Calculated properties

| Compound | Symmetry | Theory | Result |
|---|---|---|---|
| V3SeI7 | P1 | hybrid DFT (HSE06) | sizes of the largest moments within atomic spheres (V) 1.96 μB |
| CuCd2As2O8 | P-1 | hybrid DFT (HSE06) | sizes of the largest moments within atomic spheres (Cu) 0.76 μB |
| LaY3Ti4O12 | Pm | hybrid DFT (HSE06) | sizes of the largest moments within atomic spheres (Ti) 0.67 μB |
| TaCeBa2O6 | C2/m | hybrid DFT (HSE06) | sizes of the largest moments within atomic spheres (Ce) 0.93 μB |